First-principles data

lithium vanadium oxide LiVO2 (space group R-3m, No. 166)
functional: vdW-DF-C09
volume of the unit cell (hexagonal axes, Z = 3): 99.33 Å³

Pd2Ga intermetallic (space group Pnma, No. 62)
functional: vdW-DF2
volume of the unit cell: 202.4 Å³
number of atoms in the cell: 12

SFRO (Sr2FeReO6) (space group I4/m, No. 87)
functional: DFT-r2SCAN
volume of the unit cell: 244.2 Å³
number of atoms in the cell: 20

tantalum nitride (TaN) (space group P-62m, No. 189)
functional: DFT-PBEsol
volume of the unit cell (6 atoms): 67.44 Å³